First-principles data

Compound  Space group  Functional  Computed onset above band gap [eV]  Onset of direct absorption at 10 per μm [eV]  Direct absorption at 589 nm [per μm]  Efficiency of an ideal solar cell 0.5 μm thick by direct absorption [%]
orthorhombic K$_2$AgBi  Cmcm  r²SCAN+rVV10 shifted to the HSE06 gap  0.48  2.08  12  18.3
tetragonal Na$_5$CoO$_2$Te  P4/mmm  r²SCAN shifted to the HSE06 gap  0.02  4.12  0.00  10.5
Tl2PuSbTe4  P2/m  r²SCAN+rVV10 shifted to the HSE06 gap  1.04  1.95  15  6.5
trigonal Y$_6$MnGe$_2$S$_{14}$  P3  r²SCAN shifted to the HSE06 gap  0.02  3.78  0.00  7.7
triclinic CsPuBS$_4$  P-1  r²SCAN shifted to the HSE06 gap  0.06  1.57  11  31.5
monoclinic Cs$_2$MnRhS$_4$  C2/c  r²SCAN+rVV10 shifted to the HSE06 gap  0.08  1.26  12  26.3
monoclinic LiSr$_2$RuN$_4$  P2$_1$/m  r²SCAN shifted to the HSE06 gap  0.00  0.91  0.13  27.5
Rb₅US₅  C2/m, No. 12  r²SCAN+rVV10 shifted to the HSE06 gap  0.34  3.06  0.00  5.5
monoclinic ScV$_2$O$_6$  Cm  r²SCAN+U shifted to the HSE06 gap  0.01  2.52  0.00  13.5
tetragonal Cu$_{15}$Nb$_2$V$_3$Se$_{20}$  P-42m  r²SCAN shifted to the HSE06 gap  0.48  2.35  0.065  13.9
tetragonal MgGa$_2$SiAs$_4$  I-42m  r²SCAN shifted to the HSE06 gap  0.12  2.61  4.5  27.0
orthorhombic ZnTeO$_4$  Pnc2  r²SCAN shifted to the HSE06 gap  0.73  3.95  0.00  5.9